Formula; Symmetry; Method; Remark; Result
Mn16TiSi15O48; P1; PBE0; the magnetic order is undecided; net magnetic moment 0.00 μB per formula unit
Cl1 Cu1 H1 O1; No. 4; r2SCAN+rVV10; -; magnetic moment 0.00 μB per formula unit
KLuMo2O8 (potassium lutetium molybdenum oxide); No. 164; r2SCAN; -; total magnetic moment 0.00 μB/formula unit
SmTc2Si2 (samarium technetium silicide); No. 139; r2SCAN; "4f moments left out; the magnetic order is undecided"; net magnetic moment 1.04 μB per formula unit
HfMoO5 (hafnium molybdenum oxide); No. 62; r2SCAN; -; total spin moment per formula unit 0.00 μB
MoTe2 (molybdenum telluride); No. 190; r2SCAN+D4; -; magnetic moment 0.00 μB/formula unit
Cd2 Ge1 N4 Sn1; No. 82; r2SCAN+rVV10; -; magnetic moment 0.00 μB/formula unit
Br1 Ni2 P1; No. 160; LDA; -; net magnetic moment per formula unit 0.23 μB
Hg1 O5 Si2; No. 60; r2SCAN0; -; net moment 0.00 μB per formula unit
S6 Si2 Sn1; No. 43; r2SCAN+rVV10; -; total spin moment 0.00 μB/formula unit
CsCuZrTe3 (cesium copper zirconium telluride); No. 10; r2SCAN+rVV10; -; net moment per formula unit 0.00 μB
HfPd6Ge (hafnium palladium germanide); No. 123; r2SCAN; -; net moment per formula unit 0.00 μB
C1 Si1 V3; No. 63; r2SCAN; -; magnetic moment per formula unit 0.00 μB
LiMn5O6 (lithium manganese oxide); No. 157; r2SCAN+U; the magnetic order is undecided; net moment 4.88 μB/formula unit
GeB2Se5; Cmc21; r2SCAN+rVV10; -; net magnetic moment per formula unit 0.00 μB
LuAgSn intermetallic; No. 216; r2SCAN; -; net moment 0.00 μB per formula unit
CaIn4 intermetallic; No. 139; r2SCAN; -; total spin moment 0.00 μB/formula unit
LiNbRhGa intermetallic; No. 216; r2SCAN; -; net moment 0.00 μB per formula unit
Ge1 Ta8 Te1; No. 129; PBE; -; total spin moment 0.00 μB/formula unit
Ba3SnO (barium tin oxide); No. 194; r2SCAN+rVV10; -; net moment 0.00 μB per formula unit
B36 C1 Mg3 Si9; No. 160; r2SCAN; -; magnetic moment per formula unit 0.00 μB
Sc2BiSe (scandium bismuth selenide); No. 194; r2SCAN+rVV10; -; net moment per formula unit 0.00 μB
K5Pb3CuI12 (potassium lead copper iodide); No. 1; HSEsol; -; magnetic moment 0.00 μB/formula unit
Ge1 Na2 O4 Zn1; No. 7; HSE06; -; total spin moment 0.00 μB per formula unit